Compound, Symmetry, Functional, Remark, Result
CdCl2, R-3m, PBE+D3, -, unit cell volume (hexagonal axes) 227.4 Å³; number of atoms in the cell 9
Nb3Ta2CN4, #156, MACE-MPA-0 (machine-learned potential), -, unit cell volume (Z = 1) 110.4 Å³; volume per atom 11.04 Å³
CaCN2 (calcium carbodiimide), #166, SevenNet-0 (machine-learned potential), -, unit cell volume (hexagonal axes) 178.3 Å³; number of formula units Z 3
cristobalite-type boron orthophosphate, -, optB88-vdW, -, unit cell volume 125.6 Å³; number of formula units Z 2; volume per atom 10.47 Å³
Al2Sc3Ge4, #12, r2SCAN, -, unit cell volume 339.1 Å³; number of formula units Z 2
Rb5PaO5, C2/c, r2SCAN, -, unit cell volume (Z = 4) 1015 Å³; volume per atom 23.07 Å³
Mo2Ta, #139, r2SCAN+rVV10, -, unit cell volume 97.20 Å³; number of atoms in the cell 6; volume per atom 16.20 Å³
VZr4C3N2, #166, PET-OMat-S (machine-learned potential), -, unit cell volume (hexagonal axes) 356.2 Å³; number of formula units Z 3; volume per atom 11.87 Å³
RuScCa2O6, #225, HSE06, not the ground state, unit cell volume (Z = 4) 487.6 Å³; volume per atom 12.19 Å³
C15 Ru2Pu, -, PBE, -, unit cell volume (Z = 8) 424.1 Å³
TiO2 (titanium(IV) oxide), #154, PET-OMAD-S (machine-learned potential), -, unit cell volume (9 atoms) 176.4 Å³
Ir4Ni2Co3, #12, r2SCAN, -, unit cell volume 226.1 Å³; number of formula units Z 2; volume per atom 12.56 Å³
Ba2SnO4 (dibarium stannate), #11, HSE06, -, unit cell volume 286.8 Å³; number of atoms in the cell 14
InB3Sb2As2, #160, WC, -, unit cell volume (hexagonal axes) 468.5 Å³; number of atoms in the cell 24; volume per atom 19.52 Å³
RhPtAl2, Pmmm, r2SCAN, -, unit cell volume (Z = 1) 55.23 Å³
ZrAl2BaO6, #123, PET-OMAD-S (machine-learned potential), -, unit cell volume (Z = 1) 104.1 Å³; volume per atom 10.41 Å³
In2YBN4, #139, PBE, -, unit cell volume (16 atoms) 202.6 Å³
HfSnO4, #14, PBE, -, unit cell volume 152.2 Å³; number of atoms in the cell 12
RuWO4, I41md, SevenNet-0 (machine-learned potential), -, unit cell volume 276.0 Å³; number of formula units Z 4
LiBaAlSb2, P3m1, r2SCAN, -, unit cell volume 151.0 Å³; number of atoms in the cell 5
antifluorite dilithium oxide, -, PBEsol, -, unit cell volume (12 atoms) 95.88 Å³
Mo2Nb2Hf2C5, #8, PET-MAD-S 1.6 (machine-learned potential), -, unit cell volume 269.6 Å³; number of formula units Z 2; volume per atom 12.26 Å³
Ni2CaSi, #59, PET-OMat-S (machine-learned potential), -, unit cell volume (Z = 2) 135.4 Å³
Ba2VS4, Pnma, r2SCAN+rVV10, -, unit cell volume 738.4 Å³; number of atoms in the cell 28